## LaAuGa (space group P63/mmc)
r2SCAN+D3(BJ)-ATM results
average DOS within approximately ±0.2 eV of the Fermi level: 0.708 states/eV per atom
G_H: 38.90 GPa
Hill-averaged Young's modulus: 100.7 GPa
ν_H: 0.295
polycrystalline longitudinal elastic wave velocity v_l: 3.738 km/s
speed of sound (shear waves, polycrystal): 2.016 km/s

## tetragonal TaSiAs (space group P4/nmm, no. 129)
PBE results
average DOS within approximately ±0.2 eV of the Fermi level: 0.262 states/eV per atom

## TiSe2, sheet
LDA results
average DOS within approximately ±0.2 eV of the Fermi level: 0.317 states/eV per atom

## Mn3Ir, (0001) film, about 8 Å thick, with Al for the outermost Mn
LDA results
average DOS within approximately ±0.2 eV of the Fermi level: 0.955 states/eV per atom

## B2 CoAl (space group Pm-3m)
r²SCAN results
average DOS within approximately ±0.2 eV of the Fermi level: 0.358 states/eV per atom
average v_F: 3.264 10⁵ m/s
direction-averaged Drude plasma frequency: 3.801 eV
ρ × λ (directional average): 19.55 10⁻¹⁶ Ω m²

## cubic Zr3NbN4 (space group Pm-3m, no. 221), on the lattice of Ti3NbN4
r²SCAN results
average DOS within approximately ±0.2 eV of the Fermi level: 0.320 states/eV per atom

## fluorite-type PtGa2 (space group Fm-3m)
PBE results
average DOS within approximately ±0.2 eV of the Fermi level: 0.376 states/eV per atom
average v_F: 10.60 10⁵ m/s

## tetragonal HfZrC2 (space group P4/mmm, no. 123), on the lattice of HfTaC2
revPBE results
average DOS within approximately ±0.2 eV of the Fermi level: 0.134 states/eV per atom

## trigonal WMoCGe (space group P3m1, no. 156)
r²SCAN results
average DOS within approximately ±0.2 eV of the Fermi level: 0.335 states/eV per atom
average v_F: 4.733 10⁵ m/s
direction-averaged Drude plasma frequency: 4.033 eV
ω_p (basal plane): 3.397 eV
free-carrier plasma energy in the c direction: 5.072 eV
ρ × λ (directional average): 15.99 10⁻¹⁶ Ω m²

## alpha-zirconium (space group P6_3/mmc, no. 194), +1.2% uniaxial strain along [11-20]
PBE results
average DOS within approximately ±0.2 eV of the Fermi level: 1.008 states/eV per atom

## tetragonal Si2N (space group P4_2/mnm, no. 136)
WC results
average DOS within approximately ±0.2 eV of the Fermi level: 0.255 states/eV per atom

## tetragonal TiSiC (space group I-4m2, no. 119)
PBEsol results
average DOS within approximately ±0.2 eV of the Fermi level: 0.562 states/eV per atom
direction-averaged Drude plasma frequency: 2.895 eV
ω_p (basal plane): 2.779 eV
free-carrier plasma energy in the c direction: 3.115 eV
ρ × λ (directional average): 15.16 10⁻¹⁶ Ω m²
ab-plane ρ × λ: 15.85 10⁻¹⁶ Ω m²

## hcp zinc (space group P6_3/mmc, no. 194), +1.2% biaxial strain in the (0001) plane
PBEsol+D3(BJ) results
remark: doubtful: the average over energy may be far from the value at the Fermi level itself, and can even change the other way
average DOS within approximately ±0.2 eV of the Fermi level: 0.197 states/eV per atom

## trigonal Nb4Si2CN (space group P-3m1, no. 164), on the lattice of Nb4Al2CN
PBEsol results
average DOS within approximately ±0.2 eV of the Fermi level: 0.543 states/eV per atom

## antiperovskite Sc3InC (space group Pm-3m)
LDA results
remark: doubtful
average DOS within approximately ±0.2 eV of the Fermi level: 0.159 states/eV per atom

## NiCu2Hg (space group P4/mmm)
PBEsol results
average DOS within approximately ±0.2 eV of the Fermi level: 0.313 states/eV per atom
average v_F: 5.751 10⁵ m/s
G_H: 58.27 GPa
Hill-averaged Young's modulus: 155.6 GPa
elastic modulus C11: 205.3 GPa
elastic modulus C12: 142.4 GPa